| compound | symmetry | functional | result |
|---|---|---|---|
| orthorhombic Ta6NbW5 | Immm, orthorhombic | r2SCAN | elastic constant (C44) 57.3 GPa; elastic constant (C55) 78.1 GPa; elastic constant (C66) 60.6 GPa |
| hexagonal chromium diboride (CrB2) | P63/mmc, hexagonal | r2SCAN | elastic constant (C11) 615 GPa; elastic constant (C12) 120 GPa; elastic constant (C13) 104 GPa; elastic constant (C33) 685 GPa; elastic constant (C44) 242 GPa |
| orthorhombic Sc6GeS4 | Cmcm, orthorhombic | r2SCAN | elastic constant (C55) 51.3 GPa; elastic constant (C66) 80.9 GPa |
| Ca2B2O5 | P212121 | r2SCAN | elastic constant (C44) 50.5 GPa; elastic constant (C55) 34.1 GPa; elastic constant (C66) 34.4 GPa |